Calculated properties

monoclinic Li₃La₂PaSe₆ (C2/m)
functional: r2SCAN+rVV10
ΔHf: -1.78 eV per atom

orthorhombic BaCuAl₂ (Cmcm)
functional: r2SCAN
ΔHf: -0.32 eV per atom

Sc5ZnGa3 (P63/mcm)
functional: r2SCAN
ΔHf: -0.57 eV per atom

PtHfTe4 (P21/m)
functional: vdW-DF3-opt2
ΔHf: -0.54 eV per atom